Calculated properties

formula & space group & functional & result \\
\hline
Zr$_3$Si & No. 86 & r2SCAN+rVV10 & volume of the unit cell (Z = 8) 656.6 Å³ \\
ordered NiGe$_{0.5}$Si$_{0.5}$ & No. 25 & PET-OMat-S (machine-learned potential) & cell volume (4 atoms) 49.63 Å³ \\
SrAg$_2$IrBr$_8$ & No. 10 & r2SCAN+rVV10 & conventional cell volume 336.0 Å³; number of formula units Z 1 \\
blue vitriol (CuSO$_4$·5H$_2$O) & - & r2SCAN+U+rVV10 & cell volume V 346.9 Å³; number of formula units Z 2 \\
MgNi$_2$Al & No. 123 & DFT-r2SCAN & cell volume 50.03 Å³; number of formula units Z 1 \\
chalcopyrite CuInTe$_2$ & - & PBE+D3 & volume of the unit cell 478.2 Å³; number of formula units Z 4 \\
PdCo3 & P-6m2 & SCAN & cell volume (Z = 1) 47.23 Å³ \\
Sc$_5$Sn & No. 65 & DFT-r2SCAN & unit-cell volume (Z = 2) 284.2 Å³ \\